Simulation summary

tetragonal Sc₅CoRh₄ [P4/mmm, No. 123]
functional: r²SCAN
magnetic moment: 0.00 μB/atom

tetragonal V₂PdPt [P4/mmm, No. 123]
functional: r²SCAN
magnetic moment: 0.00 μB/atom

tetragonal FeRuSi₂ [P4/mmm, No. 123]
functional: r²SCAN
magnetic moment: 0.00 μB/atom

rhombohedral MgHfH₄ [R3m, No. 160]
functional: r²SCAN
magnetic moment: 0.00 μB/atom

trigonal Ag₂MnF₆ [P3̄, No. 147]
functional: r²SCAN+U
magnetic moment: 0.33 μB/atom

trigonal InPu₂Cl₆ [P3̄1m, No. 162]
functional: r²SCAN+rVV10
magnetic moment: 1.22 μB/atom

hexagonal KVI₃ [P6₃/mmc, No. 194]
functional: B3LYP
remark: not the ground state
magnetic moment: 0.60 μB/atom

cubic Mn₂NiGe [F4̄3m, No. 216]
functional: r²SCAN
magnetic moment: 0.12 μB/atom